Computed values

When In3AlN3As (Cm) (same cell size and shape as Ga3AlN3As) is calculated with DFT (r2SCAN) (remark: doubtful: the result may have an error that comes from the set-up or the analysis), the mean first-shell distance at the In site is 2.125 Å.